DFT results

Calculations on Ca2Mg3Ag (P63/mmc, hexagonal) with r2SCAN meta-GGA yield a plasma frequency of 4.43 eV, a rms Fermi velocity of 5.24 ×10⁵ m/s, a resistivity times mean free path of 14.7 ×10⁻¹⁶ Ω m², a lowest plasma frequency of 4.39 eV, a highest plasma frequency of 4.45 eV and a resistivity times mean free path along best axis of 14.1 ×10⁻¹⁶ Ω m².
With r2SCAN meta-GGA, we obtain for Hf2Ta2Pd (I4/mmm) a plasma frequency of 4.85 eV, a rms Fermi velocity of 4.58 ×10⁵ m/s, a resistivity times mean free path of 9.83 ×10⁻¹⁶ Ω m², a lowest plasma frequency of 3.64 eV, a highest plasma frequency of 5.35 eV and a resistivity times mean free path along best axis of 8.17 ×10⁻¹⁶ Ω m².
Calculations on Bi2IrO6 (Pc) with r2SCAN meta-GGA yield a plasma frequency of 0.37 eV, a rms Fermi velocity of 1.12 ×10⁵ m/s, a resistivity times mean free path of 428 ×10⁻¹⁶ Ω m², a lowest plasma frequency of 0.18 eV, a highest plasma frequency of 0.45 eV and a resistivity times mean free path along best axis of 296 ×10⁻¹⁶ Ω m².
Calculations on CaMg6Ni6 (Immm) with r2SCAN meta-GGA yield a plasma frequency of 4.19 eV, a rms Fermi velocity of 4.32 ×10⁵ m/s, a resistivity times mean free path of 12.8 ×10⁻¹⁶ Ω m², a lowest plasma frequency of 3.53 eV, a highest plasma frequency of 5.20 eV and a resistivity times mean free path along best axis of 8.98 ×10⁻¹⁶ Ω m².